formula & space group & method & D(E$_F$) with spin-orbit interaction [per eV per atom] & atomisation energy per atom including spin-orbit effects [eV/atom] \\
\hline
Co2 Ni1 Pt1 & Pmm2 & DFT (r2SCAN) & 0.90 & 4.78 \\
Ir1 Ni2 Sc8 & C2/m & DFT (r2SCAN) & 0.76 & 4.77 \\